Within DFT (r2SCAN), orthorhombic PdHfO4 (No. 65) is found to have a cell volume of 139.4 Å³ and a number of formula units Z of 2.
MnP-type PdSi (No. 62) was studied in DFT-PBE, where its cell volume (Z = 4) equals 120.4 Å³.
Within PET-OMAD-S (machine-learned potential), tetragonal TaVC2 (No. 123) is found to have a cell volume of 39.96 Å³ and a number of formula units Z of 1.
tetragonal YBiOSe2 (No. 129) was studied in r2SCAN+D4, where its cell volume (10 atoms) equals 234.4 Å³.
Li2BaSbP (I4mm) was studied in DFT-PBEsol, where its cell volume (10 atoms) equals 226.4 Å³.
tetragonal CdBe4S2Se3 (No. 119) was studied in DFT-PBEsol, where its cell volume (20 atoms) equals 352.8 Å³.
Within r2SCAN+rVV10, BaPr2Cu2 (Cmmm) is found to have a cell volume (10 atoms) of 305.6 Å³.
tetragonal Ag2CoSnS4 (No. 82) was studied in DFT (r2SCAN), where its cell volume (16 atoms) equals 360.5 Å³ and its volume per atom equals 22.53 Å³.
Within BLYP, B1 ScS is found to have a cell volume of 150.2 Å³ and a number of atoms in the cell of 8.
tetragonal MgZnSi2As4 (No. 82) was studied in DFT (r2SCAN), where its cell volume (16 atoms) equals 359.2 Å³.
Within DFT-PBEsol, tetragonal Nb3TaMo4 (No. 123) is found to have a cell volume of 130.4 Å³, a number of formula units Z of 1 and a volume per atom of 16.30 Å³.
tetragonal Pt2Pd3 (No. 139) was studied in EAM (force field), where its cell volume (Z = 2) equals 147.1 Å³.
Within DFT (r2SCAN), monoclinic Ba2Ir2Ga (No. 15) is found to have a cell volume of 501.8 Å³ and a number of atoms in the cell of 20.
Within DFT (r2SCAN), orthorhombic TeO2 (No. 29) is found to have a cell volume (24 atoms) of 376.1 Å³.
monoclinic Mg2AlGaTe2Se3 (No. 12) was studied in BEEF-vdW, where its cell volume (36 atoms) equals 985.2 Å³.
Within DFT (r2SCAN), tetragonal Ag4Cu3Al (No. 139) is found to have a cell volume of 236.6 Å³ and a number of atoms in the cell of 16.